First-principles data

* Ta2NiRuSn2 [I-42d]: DFT (r2SCAN) (remark: signs depend on the cell's orientation) piezoelectric charge constant (d14) 11.2 pC/N, piezoelectric charge constant (d36) 11.1 pC/N
* Cu₂MgSiSe₄ [I4̄2m]: DFT (r2SCAN) phonon free energy Fph(50 K) 33 meV/atom, phonon free energy Fph(100 K) 28 meV/atom, phonon free energy Fph(200 K) 8 meV/atom, phonon free energy Fph(298 K) -22 meV/atom, phonon free energy Fph(600 K) -158 meV/atom, phonon free energy Fph(1000 K) -397 meV/atom
* PdPt₃Zn₇ [Cmcm]: DFT (r2SCAN) n(Pd 4d) per atom summed over filled states 9.6, Pd 4d-band center vs. EF (occupied states) -3.29 eV, n(Pt 5d) per atom summed over filled states 9.3, Pt 5d-band center vs. EF (occupied states) -3.71 eV, n(Zn 3d) per atom summed over filled states 10, Zn 3d-band center vs. EF (occupied states) -7.56 eV
* Sr2SiSe4 [Ama2]: r2SCAN+rVV10 principal component of the electric field gradient at the silicon site 0.53 ×10²¹ V/m², EFG asymmetry parameter η at the Si site 0.94
* Aurivillius-phase SrBi₂Nb₂O₉ [Cmc2₁], Cr-for-Nb substitution: hybrid DFT (HSE06) donor level (0/+) above Ev 1.05 eV, donor level (0/+) below Ec 2.59 eV, acceptor level (-/0) above Ev 1.38 eV, acceptor level (-/0) below Ec 2.26 eV, double acceptor level (2-/-) above Ev 1.55 eV, double acceptor level (2-/-) below Ec 2.09 eV
* BaWO₄(001) [I4₁/a] on a NaCl(100) [Fm3̄m] substrate: r2SCAN+rVV10 with HSE06 band edges barrier height for holes going from BaWO₄ to NaCl -0.232 eV, barrier height for electrons going from NaCl to BaWO₄ -0.701 eV
* NpOI [P4/nmm]: r2SCAN+rVV10 principal component of the electric field gradient at the oxygen site 0.48 ×10²¹ V/m², EFG asymmetry parameter η at the O site 0.98, magnitude of the O quadrupole coupling constant 0.297 MHz, highest pure quadrupole resonance frequency of oxygen 0.079 MHz, principal component of the electric field gradient at the iodine site -3.75 ×10²¹ V/m², EFG asymmetry parameter η at the I site 0.27
* LiH [Fm-3m], interstitial Cu, in the growth that favours it most: r2SCAN with HSE06 band edges defect formation enthalpy with the Fermi energy at midgap 1.18 eV
* YbHfRh₂ [P4/mmm]: DFT (r2SCAN) σ_abs/V for a small spherical nanoparticle in water at λ = 400–700 nm 21 μm²/μm³, σ_abs/V for a small spherical nanoparticle in water at λ = 700–1350 nm 6.2 μm²/μm³
* In₄Bi [P3̄m1]: DFT (PBEsol) E − E(C2/m) 12.21 meV/atom
* Ba2InTaO6 [Fm-3m], electrons: HSE06 + SOC Seebeck coefficient α for a doping density of 1e+18/cm³ at 300 K -752 μV K⁻¹, Seebeck coefficient α for a doping density of 1e+19/cm³ at 300 K -554 μV K⁻¹, Seebeck coefficient α for a doping density of 1e+20/cm³ at 300 K -359 μV K⁻¹, Seebeck coefficient α for a doping density of 1e+21/cm³ at 300 K -180 μV K⁻¹
* Mg₂BeCd₃Te₆ [P3m1], (0001)-plane biaxial strain: -1.5%: hybrid DFT (HSE06) electron band mass 0.15 m₀
* Ca₃WN₃ [Cmcm]: DFT (r2SCAN) DOS at the Fermi level (SOC included) 0.32 per eV per atom, cohesive energy Ec including the spin-orbit interaction 5.11 eV atom⁻¹
* BaPd₄Pt [Cmmm]: DFT (r2SCAN) average atomic basin volume of barium from Bader analysis 23.2 Å3, average atomic basin volume of palladium from Bader analysis 17.9 Å3, average atomic basin volume of platinum from Bader analysis 20.9 Å3
* Ba₂PdPt₃Ga₄ [P4̄m2]: DFT (r2SCAN) bandwidth of hyperbolic dispersion 0.00 eV, mean imaginary part of the interband dielectric function from 800 to 2500 nm 38
* SrGa₄(112) [I4/mmm] on YP(100) [Fm3̄m]: r2SCAN+rVV10 work of separation per unit area 0.98 J/m2, minimum distance across the interface d_min 2.49 Å, ΔΦ (SrGa₄ relative to YP) -0.18 eV